First-principles data

According to PBEsol+DMFT, a (1 1 0)-oriented surface of CoNiZn₂ [#225] (4.0-Å-thick slab) has a γ of 54.80 mJ/(mol K²).
According to PBEsol+DMFT, Co₄Pt₂Cu [#166] has a γ of 147.14 mJ/(mol K²).
According to PBEsol+DMFT, ScTiPt [#189] has a γ of 4.956 mJ/(mol K²).
According to PBEsol+DMFT, NbFe₂In [#225] has a γ of 3.272 mJ/(mol K²).
At the PBEsol+DMFT level, Co₅Ir₂ [#12] shows a γ of 46.872 mJ/(mol K²).
According to PBEsol+DMFT, chromium monocarbide (CrC) [#63] has a γ of 3.322 mJ/(mol K²).
According to PBEsol+DMFT, Ta₃WMo₂ [#123] has a γ of 9.582 mJ/(mol K²).
At the PBEsol+DMFT level, Fe4IrGa5 [P4/mmm] (on the lattice of Fe4IrAl5) shows a γ of 50.41 mJ/(mol K²).
At the PBEsol+DMFT level, TiNi₂Si₆ [#164] ((0001) plane strained biaxially by -3%) shows a γ of 9.288 mJ/(mol K²).
At the PBEsol+DMFT level, VTaSe₄ [#13] shows a γ of 17.646 mJ/(mol K²).
At the PBEsol+DMFT level, Au5Pd [P4/mmm] shows a γ of 4.182 mJ/(mol K²).
According to PBEsol+DMFT, Ni5GaSe2 [I4/mmm] (-2% biaxial strain in the (001) plane) has a γ of 11.544 mJ/(mol K²).